crystal; space group; experiment; theory; remark; E_f [eV atom⁻¹]
CrRuPt₂; No. 123; -; DFT (r2SCAN); -; -0.2
Sc₃YAl₂N₆; No. 164; -; PET-OMAD-S (machine-learned potential); -; -1.7
ZnRh₂; No. 227; -; PET-OMat-S (machine-learned potential); -; 0.1
A15 V₃Pt; No. 223; -; PET-OMat-S (machine-learned potential); -; -0.4
Mn5Au; P-62m; -; optB88-vdW; doubtful; 0.5
YPd2; P6/mmm; -; DFT (r2SCAN); -; -0.7
BaScPt₂Zn; No. 119; -; DFT (r2SCAN); -; -0.9
SrPtGe; No. 198; -; DFT (r2SCAN); -; -1.0
Ba2Ag2ZnO2Se2; I4/mmm; -; SevenNet-0+D3(BJ) (machine-learned potential); -; -1.5
Na₂SiO₃; No. 36; formation enthalpy -1518.8 kJ/mol (298 K); DFT (r2SCAN); -; -2.6
Y₃CuS₂; No. 71; -; DFT (r2SCAN); -; -1.6
cadmium thiogallate (CdGa₂S₄); -; -; revPBE+D3; -; -0.7